First-principles data

monoclinic YIn<sub>2</sub>GeTe<sub>4</sub> in P2/m, monoclinic by r²SCAN+rVV10 => average interband ε₂ between 800 and 2500 nm 12
Sc2IrAl3 in P63/mmc by r2SCAN meta-GGA => average interband ε₂ between 800 and 2500 nm 36
orthorhombic Co<sub>3</sub>Ga<sub>2</sub>Ge<sub>2</sub> in Immm, orthorhombic by r2SCAN meta-GGA => average interband ε₂ between 800 and 2500 nm 16
orthorhombic Pt<sub>3</sub>Pb<sub>2</sub>Se<sub>2</sub> in Cmcm, orthorhombic by r2SCAN meta-GGA => average interband ε₂ between 800 and 2500 nm 22
tetragonal LaIrCuSi<sub>2</sub> in I-4m2, tetragonal by r2SCAN meta-GGA => average interband ε₂ between 800 and 2500 nm 34
rhombohedral ScZrMnCo<sub>3</sub> in R3m, rhombohedral by r2SCAN meta-GGA => average interband ε₂ between 800 and 2500 nm 44
tetragonal La<sub>2</sub>Pd<sub>3</sub>GaSi<sub>4</sub> in P-4m2, tetragonal by r2SCAN meta-GGA => average interband ε₂ between 800 and 2500 nm 25
orthorhombic Pt<sub>2</sub>PdAl in Fmmm, orthorhombic by r2SCAN meta-GGA => average interband ε₂ between 800 and 2500 nm 38
ZrCu8In3 in R3m by r2SCAN meta-GGA => average interband ε₂ between 800 and 2500 nm 65
rhombohedral CoCrN<sub>2</sub> in R3m, rhombohedral by r2SCAN meta-GGA => average interband ε₂ between 800 and 2500 nm 21
D022 titanium trialuminide in I4/mmm, tetragonal by r2SCAN meta-GGA => average interband ε₂ between 800 and 2500 nm 17
tetragonal TaPd<sub>3</sub>Pt<sub>4</sub> in I4/mmm, tetragonal by r2SCAN meta-GGA => average interband ε₂ between 800 and 2500 nm 65